DFT results

Q: What does HSE06 give for Tl3Hg2ZnF9 (P-3m1)?
A: The calculated band gap is 4.22 eV.

Task: estimate the r²SCAN result for a dilute C impurity in hexagonal InHf2N (#194).
Answer: heat of solution of C on N's site -2.70 eV, heat of solution of C on N's site at saturation -0.20 eV and change of volume by one atom of C on N's site 2.6 Å³

Q: What does r²SCAN give for tetragonal Pd5Mn2Sc (#139)?
A: The quadrupole coupling size (Mn) is 14.9 MHz and the highest NQR line (Mn) is 4.47 MHz.

Task: estimate the PET-OMAD-S+D3(BJ) (machine-learned potential) result for CdHg2ZnTe4 (Pm).
Answer: energy of formation -0.16 eV/atom

Task: estimate the r²SCAN+rVV10 with HSE06 band edges result for a S-for-N substitution in β-zirconium nitride bromide (at the chemical potential limit most favorable to the defect).
Answer: formation energy with Fermi level in mid gap 1.15 eV

Task: estimate the PBEsol result for Ag2AlGaO4 (R-3m) (2 + 2 superlattice).
Answer: volume 11.4 Å³/atom

Experimentally, V2O3 (R-3c) has an ordered moment of 1.2 μB (for V).
Q: What does optB88-vdW give for karelianite (vanadium trioxide)?
A: The density of states within about 0.4 eV of the Fermi level is 0.812 states/eV per atom, the spin polarisation near the Fermi level is 62.12 % and the largest spin moment on one atom is 1.786 μB.

Task: estimate the r²SCAN result for monoclinic ordered Cd0.25Zn0.75S0.25Se0.75 (#8) (remark: without LO-TO splitting).
Answer: top optical phonon 295 cm-1